Simulation summary

Fm-3m Pt(110) on P-62m CaP(10-10) / r²SCAN+rVV10 with HSE06 band edges (remark: this method failed a lab check: a barrier's change between two metals on one substrate) / n-SBH 0.606 eV / p-SBH 0.421 eV
ZnIn5Ga4 (space group C2/m) / r2SCAN / hyperbolic bandwidth 0.00 eV / mean ε2 over 800–2500 nm (interband only, no Drude term) 113
tetragonal CFeSc2Sn (space group P4/mmm) / r2SCAN / formation energy -0.57 eV per atom
rhombohedral As2HgSn2 (space group R-3m) / r²SCAN+rVV10 / Drude plasma frequency 5.33 eV / root-mean-square Fermi velocity 9.87 ×10⁵ m/s / ρλ 17.9 ×10⁻¹⁶ Ω m² / smallest principal plasma frequency 4.32 eV / largest principal plasma frequency 5.77 eV / ρλ product along the best axis 15.7 ×10⁻¹⁶ Ω m²
Tl3SbS3 (space group R3m), 121Sb Mössbauer spectrum / r²SCAN+rVV10 / δ(Sb) relative to InSb -3.09 mm/s / quadrupolar coupling constant at the Sb nucleus 10.97 mm/s / antimony electric field gradient (Vzz) -25.0 ×10²¹ V/m² / (Vxx − Vyy)/Vzz at the Sb site 0.00
VCu2Ge (space group I4/mmm) / PBEsol / average volume per atom 12.7 Å³ per atom
tetragonal BaCu2LaO5 (space group P4/mmm) / r2SCAN / average volume per atom 13.2 Å³ per atom
cubic Ir2O7Sr2 (space group Fd-3m) / r2SCAN / optical reflectivity R at 450 nm 13 % / optical reflectivity R at 550 nm 7 % / optical reflectivity R at 633 nm 11 % / optical reflectivity R at 650 nm 29 %
orthorhombic Hf4PdZn (space group Cmmm) / r2SCAN / distance between the nearest hafnium and palladium atoms 2.90 Å / distance between the nearest hafnium and zinc atoms 2.90 Å
monoclinic I6MnV (space group C2/m) / r²SCAN+U+rVV10 / manganese electric field gradient (Vzz) -1.18 ×10²¹ V/m² / (Vxx − Vyy)/Vzz at the Mn site 0.36 / magnitude of the Mn quadrupole coupling constant 9.41 MHz / highest nuclear quadrupole resonance frequency of manganese 2.76 MHz / vanadium electric field gradient (Vzz) -6.38 ×10²¹ V/m² / (Vxx − Vyy)/Vzz at the V site 0.62
wurtzite cadmium(II) selenide / mBEEF / calculated energy gap 1.27 eV; vs experiment: band gap = 1.74 eV (α, 298 K)
AgBiSn2S4 (space group P2/m) / r2SCAN / stiffness matrix element C46 9.9 GPa
orthorhombic TlF (thallous fluoride) (space group Pbcm), electrons as charge carriers / r²SCAN+SOC / Seebeck coefficient α for a doping density of 1e+18/cm³ at 900 K -644 μV/K / Seebeck coefficient α for a doping density of 1e+19/cm³ at 900 K -446 μV/K / Seebeck coefficient α for a doping density of 1e+20/cm³ at 900 K -252 μV/K / Seebeck coefficient α for a doping density of 1e+21/cm³ at 900 K -92 μV/K
monoclinic Cu8Ga7O16Sb (space group C2/m) / DD-r²SCANH with spin-orbit coupling / calculated energy gap 2.69 eV
MgNiF6 (space group R-3), electrons / HSE06+SOC (remark: The electrons are so heavy that they may hop rather than move in bands, which the calculation assumes) / Seebeck coefficient α for a doping density of 1e+18/cm³ at room temperature -805 μV/K / Seebeck coefficient α for a doping density of 1e+19/cm³ at room temperature -606 μV/K / Seebeck coefficient α for a doping density of 1e+20/cm³ at room temperature -408 μV/K / Seebeck coefficient α for a doping density of 1e+21/cm³ at room temperature -214 μV/K
ZrTi2V6 (space group C2/m), on the lattice of ZrTi2Nb6 / HISS / electronic DOS in a window of about ±0.2 eV centered on the Fermi energy 0.389 states/eV per atom